YCoCuGe₂ (yttrium cobalt copper germanide) in I4̄m2
functional: DFT (r2SCAN)
Ge 4s PDOS per atom integrated over occupied states: 1.4
centre of gravity of the occupied Ge 4s states with respect to the Fermi energy: -9.50 eV
Ge 4p PDOS per atom integrated over occupied states: 3.2
centre of gravity of the occupied Ge 4p states with respect to the Fermi energy: -3.66 eV

Fe₅Si₃ (iron silicide) in I4/mcm
functional: DFT (r2SCAN)
Fe 3d PDOS per atom integrated over occupied states: 6.9
centre of gravity of the occupied Fe 3d states with respect to the Fermi energy: -2.65 eV
Si 3p PDOS per atom integrated over occupied states: 3.1
centre of gravity of the occupied Si 3p states with respect to the Fermi energy: -4.80 eV